compound, symmetry, method, result
YCu7O12, Im-3, r2SCAN, vibrational contribution to the entropy at 50 K 12 J/(mol K); vibrational contribution to the entropy at 100 K 64 J/(mol K); vibrational contribution to the entropy at 200 K 208 J/(mol K); vibrational contribution to the entropy at 298 K 342 J/(mol K); vibrational contribution to the entropy at 600 K 640 J/(mol K); vibrational contribution to the entropy at 1000 K 882 J/(mol K)
NiPt4Sn3Sr2, P-4m2, r2SCAN, distance to the convex hull 89 meV atom⁻¹; atomisation energy per atom 4.77 eV per atom; density of states at the Fermi level 0.50 per eV per atom; Sommerfeld parameter γ from the bare DOS at E_F 11.8 mJ/(mol K²); mass density 10.34 g/cm³; heat of formation with spin-orbit effects included -0.671 eV per atom
GaOSnY4, Cmcm, r2SCAN, distance to the convex hull 94 meV atom⁻¹; atomisation energy per atom 5.03 eV per atom; density of states at the Fermi level 0.63 per eV per atom; Sommerfeld parameter γ from the bare DOS at E_F 10.43 mJ/(mol K²); mass density 5.50 g/cm³; heat of formation with spin-orbit effects included -1.395 eV per atom
BeSnP2, I-42d, "r²SCAN+rVV10, harmonic", "ratio of the frequencies just above and just below the lowest phonon gap in r2SCAN (1 for a gapless spectrum) 1.23; zero-point energy (ZPE) calculated with r2SCAN 57.3 meV atom⁻¹; lattice vibrational entropy (r2SCAN, T = 298 K) 89.2 J/(mol K)"